First-principles data

TaYBa2F12 in C222, no. 21 was studied in PET-MAD-S 1.6 (machine-learned potential), where its unit cell volume equals 494.2 Å³ and its number of formula units Z equals 2.
GeSi2N4 in Pm was studied in DFT-PBEsol, where its volume of the conventional unit cell (Z = 2) equals 156.7 Å³.
Within DFT-r2SCAN, BeCoZr4 in I422, no. 97 is found to have a unit cell volume of 216.2 Å³ and a number of formula units Z of 2.
Within r2SCAN+U, Ti2Ba2O5 in P4/mmm, no. 123 is found to have a conventional cell volume of 130.0 Å³ and a number of formula units Z of 1.
CuMoTi in F-43m, no. 216 was studied in MACE-MPA-0 (machine-learned potential), where its volume of the unit cell (Z = 4) equals 211.2 Å³.
Within DFT-PBE, SiGeN2O in Cc, no. 9 is found to have a cell volume V (Z = 4) of 264.2 Å³ and a volume per atom of 13.21 Å³.
ZnSiO3 in Cm was studied in DFT-r2SCAN, where its unit cell volume equals 423.6 Å³, its number of atoms in the cell equals 30 and its volume per atom equals 14.12 Å³.
Within r2SCAN+rVV10, Sn4Ca3Te7 in R-3m, no. 166 is found to have a unit cell volume (hexagonal axes, 42 atoms) of 1357 Å³.
Ni3Pt2Co2 in Cmmm, no. 65 was studied in EAM (force field), where its volume of the conventional unit cell equals 165.8 Å³ and its number of formula units Z equals 2.
PbSiC2 in R3m, no. 160 was studied in DFT-PBEsol, where its unit cell volume (hexagonal axes, 12 atoms) equals 167.5 Å³.
Within DFT-r2SCAN, RuPtLi4O6 in C2, no. 5 is found to have a cell volume of 219.1 Å³, a number of atoms in the cell of 24 and a volume per atom of 9.130 Å³.
C4H12CdI2N4S4 in Fdd2 was studied in rVV10, where its unit cell volume (Z = 8) equals 3295 Å³.
GaAl3P2As2 in Pm, no. 6 was studied in DFT (LDA), where its unit-cell volume equals 169.5 Å³ and its number of atoms in the cell equals 8.
Pt2NiRb2Se4 in Fmmm, no. 69 was studied in r2SCAN+rVV10, where its unit cell volume equals 938.2 Å³ and its number of formula units Z equals 4.
Within DFT-PBEsol, Cr3CN in Cmcm, no. 63 is found to have a cell volume V (Z = 4) of 171.0 Å³.
Within DFT-r2SCAN, rock-salt WC is found to have a unit-cell volume of 83.53 Å³ and a number of atoms in the cell of 8.
Within MACE-MPA-0 (machine-learned potential), NbHfSr2O6 in P4/mmm, no. 123 is found to have a cell volume V (Z = 1) of 139.3 Å³.
TaCuNa2S4 in I-42m, no. 121 was studied in PET-OMat-S (machine-learned potential), where its cell volume (16 atoms) equals 391.3 Å³ and its volume per atom equals 24.46 Å³.
CsNaInBi in R3m was studied in r2SCAN+D4, where its unit cell volume (hexagonal axes) equals 498.2 Å³ and its number of atoms in the cell equals 12.
Hf2MoPd in P4/mmm was studied in DFT-r2SCAN, where its unit cell volume (4 atoms) equals 72.23 Å³.
LaZn3 in Pmmn was studied in DFT-PBEsol, where its unit cell volume (8 atoms) equals 160.3 Å³.
In2Ag6Ni3 in C2/m, no. 12 was studied in HSEsol, where its unit cell volume (22 atoms) equals 340.1 Å³.
Within DFT-r2SCAN, ordered InSb0.75As0.25 in Pm-3m, no. 221 is found to have a cell volume V (8 atoms) of 215.6 Å³.
Within DFT-r2SCAN, Ir2Th in I-42d, no. 122 is found to have a volume of the conventional unit cell (12 atoms) of 226.2 Å³.
Within r2SCAN+SOC, Nb4AlSnC2 in P-6m2 is found to have a volume of the conventional unit cell (8 atoms) of 121.7 Å³ and a volume per atom of 15.22 Å³.
ordered Hg0.5Cd0.5Te in R3m, no. 160 was studied in r2SCAN+rVV10, where its conventional cell volume (hexagonal axes) equals 416.0 Å³ and its number of atoms in the cell equals 12.
TlScSe2 in R-3m, no. 166 was studied in PET-OMat-S (machine-learned potential), where its unit cell volume (hexagonal axes) equals 319.0 Å³ and its number of atoms in the cell equals 12.
Within r2SCAN+rVV10, CaNaP in P-62m, no. 189 is found to have a unit-cell volume of 218.1 Å³ and a number of atoms in the cell of 9.
GaInCs2F6 in Fm-3m, no. 225 was studied in r2SCAN+rVV10, where its cell volume V equals 738.8 Å³ and its number of atoms in the cell equals 40.
HfSi in Cmmm, no. 65 was studied in LAK, where its unit cell volume (4 atoms) equals 71.66 Å³ and its volume per atom equals 17.91 Å³.
Within SOGGA, Al4P3Sb in R3m is found to have a cell volume (hexagonal axes) of 533.9 Å³ and a number of formula units Z of 3.
Within r2SCAN+U, Ac2CeO4S in R-3m, no. 166 is found to have a unit cell volume (hexagonal axes, Z = 3) of 448.8 Å³.